ScNbPt2Sn2 [Pmn21] | r2SCAN + SOC (remark: The undoped crystal's own electrons and holes change the coefficient by 10 μV/K or more up to 10¹⁸ per cm³ at 600 K and up to 10¹⁹ at 900 K, and the second set's often at heavier doping and lower temperature too. Those values, of which some even have their sign reversed, hang on the gap, and on giving electrons and holes the same relaxation time. HSE06 gives these bands a gap of 0.88 eV) | intrinsic a-axis thermopower at 300 K: 274 μV K⁻¹ | intrinsic a-axis thermopower at 600 K: 140 μV K⁻¹ | intrinsic a-axis thermopower at 900 K: 90 μV K⁻¹ | Seebeck tensor component S_bb at 300 K without doping: -749 μV K⁻¹ | Seebeck tensor component S_bb at 600 K without doping: -370 μV K⁻¹ | Seebeck tensor component S_bb at 900 K without doping: -179 μV K⁻¹